{"compound": "triclinic bismuth selenide BiSe2", "space_group": "P-1, triclinic", "system": "external pressure of 1 GPa", "method": "rVV10", "maximum first-shell bond length around bismuth [Å]": 3.452, "ΔV/V [%]": -4.290}
{"compound": "monoclinic scandium bismuth sulfide ScBiS2", "space_group": "C2/c, monoclinic", "system": "-2.4% [010] uniaxial strain", "method": "PBEsol", "maximum first-shell bond length around bismuth [Å]": 2.756, "mean transverse normal strain [%]": 0.613}